r2SCAN gives Sc$_3$AlB$_4$ (P-6m2, #187) (spin-orbit: if heavy) a r2SCAN resistivity of a square wire of width 8 nm at 300 K, including any spin-orbit correction of 26.9 uOhm cm.

r2SCAN gives TiP-type ZrAs (P63/mmc) a r2SCAN resistivity of a square wire of width 8 nm at 300 K, including any spin-orbit correction of 54.5 uOhm cm, an electron transport relaxation time τ$_{tr}$ at 300 K (Drude model, r2SCAN, incl. any SOC correction) of 15.3 fs, a phonon-limited electrical resistivity at 77 K from the Ziman formula of 5.24 uOhm cm, a ħω_p (r2SCAN, incl. any SOC correction) of 2.95 eV, a temperature coefficient of the phonon-limited resistivity at 300 K (r2SCAN, with any spin-orbit correction) of 0.367 % per K and a resistivity along the most resistive direction divided by that along the least resistive (r²SCAN, any spin-orbit correction included) of 1.67.

r2SCAN gives ordered NiIn$_{0.5}$Ga$_{0.5}$ (P6$_3$/mmc, #194) (spin-orbit: if heavy) a r2SCAN resistivity of a square wire of width 8 nm at 300 K, including any spin-orbit correction of 14.1 uOhm cm.

r2SCAN predicts that Na$_2$Sr$_3$Pd (Cmmm, #65) has a r2SCAN resistivity of a square wire of width 8 nm at 300 K, including any spin-orbit correction of 41.1 uOhm cm, an electron transport relaxation time τ$_{tr}$ at 300 K (Drude model, r2SCAN, incl. any SOC correction) of 28.3 fs, a ρ$_{ph}$(77 K) from Ziman's formula (r2SCAN, with any SOC correction) of 3.53 uOhm cm, a ħω_p (r2SCAN, incl. any SOC correction) of 3.31 eV, a temperature coefficient of the phonon-limited resistivity at 300 K (r2SCAN, with any spin-orbit correction) of 0.340 % per K and a maximum-to-minimum directional resistivity ratio of 1.34.

r2SCAN gives YAlSi (Cmcm, #63) (spin-orbit: if heavy) a r2SCAN resistivity of a square wire of width 8 nm at 300 K, including any spin-orbit correction of 25.4 uOhm cm.

r2SCAN gives SrAl3Si (I4mm) (spin-orbit: if heavy) a r2SCAN resistivity of a square wire of width 8 nm at 300 K, including any spin-orbit correction of 26.1 uOhm cm.